{"formula": "In2AlPAs2", "sg": "Cm, No. 8", "xc": "PET-MAD-S 1.6+D3(BJ) (machine-learned potential)", "cell volume V (Z = 2) [Å³]": 302.1, "volume per atom [Å³]": 25.17}
{"formula": "WRh2Cu", "sg": "I4/mmm, No. 139", "xc": "r2SCAN+SOC", "cell volume V (Z = 2) [Å³]": 109.1, "volume per atom [Å³]": 13.64}
{"formula": "WN", "sg": "Cm, No. 8", "xc": "PET-OMat-S (machine-learned potential)", "unit cell volume (8 atoms) [Å³]": 89.01, "volume per atom [Å³]": 11.13}
{"formula": "Sr2EuCu2NbO8", "sg": "I4/mcm, No. 140", "xc": "r2SCAN", "unit cell volume (Z = 4) [Å³]": 695.5}